| crystal | space group | system | functional | average binding energy of interstitial Li [eV per atom] | average Li intercalation voltage [V] | volumetric swelling on lithium uptake [%] | incorporated Li content x (atoms/f.u.) | E_hull of the Li-filled phase (that phase excluded from the hull) [meV atom⁻¹] |
|---|---|---|---|---|---|---|---|---|
| SnCuF6 | P-1 | element: Li | DFT (r2SCAN) | 2.90 | 2.90 | 11.3 | 1 | 117 |
| NiSrTeO6 | P6322 | element: Li | r²SCAN+U | 3.56 | 3.56 | 7.6 | 1 | 23 |